Calculated properties

CdNiF6 in R-3 by PET-OMat-S (machine-learned potential) => shear modulus (Hill average) 15.52 GPa, Young's modulus (Hill average) 39.22 GPa, elastic constant C11 40.40 GPa, elastic constant C12 9.55 GPa, elastic constant C13 26.84 GPa, elastic constant C33 65.87 GPa
ZrSn5Ga2O2 in Amm2 by LDA (remark: doubtful: it includes the strain energy of another functional's geometry) => formation energy -0.6 eV/atom
Co2LuSi2 in P4/nmm by r²SCAN => volume 14 Å³/atom
Zn8SeTe7 in P-4m2 by r²SCAN+D3(BJ)-ATM => electron effective mass 0.12 m_e
CoZr2Se4 in C2/m by r²SCAN => largest atomic moment 1.87 μB, magnetisation 0.00 T, size of the spin polarisation at Fermi level 0.00 %, lead of parallel spins over the best other order -20 meV per magnetic atom
Ga2ZnAgBa in I-4m2 by r²SCAN => field gradient Vzz (Ba) 3.49 ×10²¹ V/m², field gradient's asymmetry (Ba) 0.00, quadrupole coupling size (Ba) 19.9 MHz, highest NQR line (Ba) 9.95 MHz, field gradient Vzz (Ag) 5.15 ×10²¹ V/m², field gradient's asymmetry (Ag) 0.00
UCa2Cs3Se6 in C2/m by r²SCAN+rVV10 => volume 33 Å³/atom
Be2AgCu3 in Imm2, spin-orbit: if heavy by r²SCAN with the coupling to phonons => Sommerfeld coefficient γ in r2SCAN, with any correction for spin-orbit coupling 5.59 mJ/(mol K²)
Cr3InMg2S8 in R-3m by r²SCAN => vibrational free energy (50 K) 45 meV/atom, vibrational free energy (100 K) 43 meV/atom, vibrational free energy (200 K) 31 meV/atom, vibrational free energy (298 K) 10 meV/atom, vibrational free energy (600 K) -96 meV/atom, vibrational free energy (1000 K) -294 meV/atom
(10-10) Zn6Pd3La2 surface in P-62m, film thickness 13.2 Å by HSE06 => work function 3.5 eV
Ge3MoSe6 in P1 by r²SCAN+rVV10 => density 5.17 g/cm³, energy above competing phases 21 meV/atom, cohesive energy 3.83 eV/atom
YScIn in P63/mmc by r²SCAN => volume 26 Å³/atom